A Cu(Ga) center in Zn2GaPN4 (space group I-4, #82) was studied in the study of a defect in HSE06 (with r2SCAN's lattice and size correction), where its donor ionisation energy EC − ED calculated with HSE06 equals 3.52 eV, its HSE06 acceptor ionisation energy of the defect, measured from the top of the valence band equals 1.04 eV and its depth of the deepest CTL from the closest band edge (HSE06 hybrid functional) equals 1.13 eV. Within a hydrogen-like model (on r2SCAN+rVV10's band mass), a Te(In) center in InSiTe3 (space group P-31m, #162) (remark: a hydrogen-like estimate) is found to have a donor ionisation energy EC − ED calculated with HSE06 of 0.02 eV and a depth of the deepest CTL from the closest band edge (HSE06 hybrid functional) of 0.02 eV. Within the study of a defect in HSE06 (with r2SCAN's lattice and size correction), an As(Al) center in LaAl3O6 (space group C2/c, #15) is found to have a donor ionisation energy EC − ED calculated with HSE06 of 3.56 eV and a depth of the deepest CTL from the closest band edge (HSE06 hybrid functional) of 2.15 eV. Within the study of a defect in HSE06 (with r2SCAN's lattice and size correction), a Ni(Ti) center in ZnInAlTiN4 (space group Pc, #7) is found to have a donor ionisation energy EC − ED calculated with HSE06 of 3.13 eV, a HSE06 acceptor ionisation energy of the defect, measured from the top of the valence band of 0.96 eV and a depth of the deepest CTL from the closest band edge (HSE06 hybrid functional) of 0.96 eV.